Calculated properties

compound & symmetry & theory & result \\
\hline
cubic FePtSb$_6$ & Pn$\bar{3}$ & r2SCAN & cell volume 787.5 Å³; number of atoms in the cell 32; volume per atom 24.61 Å³ \\
hcp Pt & P63/mmc & PET-OMAD-S (machine-learned potential) & cell volume (2 atoms) 30.20 Å³; volume per atom 15.10 Å³ \\
monoclinic Zr$_5$TiMo$_{12}$O$_{47}$Se & Cm & r2SCAN+rVV10 & cell volume 2050 Å³; number of atoms in the cell 132; volume per atom 15.53 Å³ \\
orthorhombic NdS$_3$ & Cmcm & rev-vdW-DF2 & cell volume 326.9 Å³; number of atoms in the cell 16 \\